TiGeO4 (I-4) by PBEsol+DMFT -> largest long-lived d-shell local moment in the paramagnetic state 0.039 Bohr magnetons, maximum instantaneous local moment of a d shell 1.206 Bohr magnetons
Mn2Rh3Sb (P-3m1), (10-10) surface, 15.0 Å film by PBEsol+DMFT -> largest long-lived d-shell local moment in the paramagnetic state 4.202 Bohr magnetons, maximum instantaneous local moment of a d shell 4.269 Bohr magnetons
VCo (Pm-3m, cubic) by PBEsol+DMFT -> largest long-lived d-shell local moment in the paramagnetic state 0.826 Bohr magnetons, maximum instantaneous local moment of a d shell 1.985 Bohr magnetons, m*/m_band 2.233
Mn2CoAl2B2 (Cmmm), (100) surface, 5.7 Å film by PBEsol+DMFT -> largest long-lived d-shell local moment in the paramagnetic state 2.666 Bohr magnetons, maximum instantaneous local moment of a d shell 3.050 Bohr magnetons
HfTaNi4Si4 (Cmmm, orthorhombic), 5 GPa by PBEsol+DMFT -> largest long-lived d-shell local moment in the paramagnetic state 0.061 Bohr magnetons, maximum instantaneous local moment of a d shell 0.951 Bohr magnetons, m*/m_band 1.123
MgZr2Ti(110) surface (P4/mmm, tetragonal), 4.3 Å thick film by PBEsol+DMFT -> largest long-lived d-shell local moment in the paramagnetic state 0.112 Bohr magnetons, maximum instantaneous local moment of a d shell 1.651 Bohr magnetons, m*/m_band 1.036
Co4Ni4N (I4/mmm), 1 + 1 superlattice by PBEsol+DMFT -> largest long-lived d-shell local moment in the paramagnetic state 0.769 Bohr magnetons, maximum instantaneous local moment of a d shell 1.598 Bohr magnetons, m*/m_band 2.437
ScNiP(010) surface (Pnma, orthorhombic), 5.6 Å thick film by PBEsol+DMFT -> largest long-lived d-shell local moment in the paramagnetic state 0.070 Bohr magnetons, maximum instantaneous local moment of a d shell 1.008 Bohr magnetons, m*/m_band 1.159
MnCo2Ni2Pt3 (Cm, monoclinic) by PBEsol+DMFT -> largest long-lived d-shell local moment in the paramagnetic state 3.838 Bohr magnetons, maximum instantaneous local moment of a d shell 3.957 Bohr magnetons
MnGa2Al6 (P-62c, hexagonal) by PBEsol+DMFT -> largest long-lived d-shell local moment in the paramagnetic state 0.587 Bohr magnetons, maximum instantaneous local moment of a d shell 2.060 Bohr magnetons, m*/m_band 1.548
Fe2Ga2S5 (P-3m1, trigonal) by PBEsol+DMFT (remark: not the ground state) -> largest long-lived d-shell local moment in the paramagnetic state 3.761 Bohr magnetons, maximum instantaneous local moment of a d shell 3.798 Bohr magnetons
CaFe2Si2 (I4/mmm, tetragonal), -1% [001] uniaxial strain by PBEsol+DMFT -> largest long-lived d-shell local moment in the paramagnetic state 0.516 Bohr magnetons, maximum instantaneous local moment of a d shell 1.752 Bohr magnetons, m*/m_band 1.617
CoPt7 (Fm-3m, cubic), -2% equibiaxial strain in (001) by PBEsol+DMFT -> largest long-lived d-shell local moment in the paramagnetic state 1.859 Bohr magnetons, maximum instantaneous local moment of a d shell 1.994 Bohr magnetons
Zr2OsCo (R-3m, rhombohedral) by PBEsol+DMFT (remark: not the ground state) -> largest long-lived d-shell local moment in the paramagnetic state 0.809 Bohr magnetons, maximum instantaneous local moment of a d shell 1.578 Bohr magnetons, m*/m_band 2.262
CaCuO2 (P4/mmm, tetragonal) by PBEsol+DMFT -> largest long-lived d-shell local moment in the paramagnetic state 0.233 Bohr magnetons, maximum instantaneous local moment of a d shell 0.792 Bohr magnetons, m*/m_band 2.057
Fe2PtNi4 (Imm2, orthorhombic) by PBEsol+DMFT -> largest long-lived d-shell local moment in the paramagnetic state 2.346 Bohr magnetons, maximum instantaneous local moment of a d shell 2.653 Bohr magnetons
BaMnNiP2 (I-4m2) by PBEsol+DMFT -> largest long-lived d-shell local moment in the paramagnetic state 0.603 Bohr magnetons, maximum instantaneous local moment of a d shell 2.083 Bohr magnetons, m*/m_band 1.435
VPt2Ni2 (C2/m, monoclinic) by PBEsol+DMFT -> largest long-lived d-shell local moment in the paramagnetic state 0.268 Bohr magnetons, maximum instantaneous local moment of a d shell 1.904 Bohr magnetons, m*/m_band 1.498
Ag2CuAlSe4 (I-4) by PBEsol+DMFT -> largest long-lived d-shell local moment in the paramagnetic state 0.025 Bohr magnetons, maximum instantaneous local moment of a d shell 0.401 Bohr magnetons, m*/m_band 1.004
CrPt6Al (P4/mmm, tetragonal), lattice fixed to that of CrPt6In by PBEsol+DMFT -> largest long-lived d-shell local moment in the paramagnetic state 3.598 Bohr magnetons, maximum instantaneous local moment of a d shell 3.830 Bohr magnetons
CaFeO2Cl (C2/m, monoclinic) by PBEsol+DMFT -> largest long-lived d-shell local moment in the paramagnetic state 4.704 Bohr magnetons, maximum instantaneous local moment of a d shell 4.731 Bohr magnetons
Ti2IrGa3 (R-3m, rhombohedral) by PBEsol+DMFT -> largest long-lived d-shell local moment in the paramagnetic state 0.236 Bohr magnetons, maximum instantaneous local moment of a d shell 1.640 Bohr magnetons, m*/m_band 1.202
W4CoCuAl10 (P4/mmm, tetragonal), Re_{W} defect (next to 8 Al and 4 Cu), dopant: Re, 25% by PBEsol+DMFT -> largest long-lived d-shell local moment in the paramagnetic state 0.908 Bohr magnetons, maximum instantaneous local moment of a d shell 1.581 Bohr magnetons
Sc2NbB6 (P6/mmm, hexagonal), C_{B} defect, dopant: C, 16.7% by PBEsol+DMFT -> largest long-lived d-shell local moment in the paramagnetic state 0.000 Bohr magnetons, maximum instantaneous local moment of a d shell 1.667 Bohr magnetons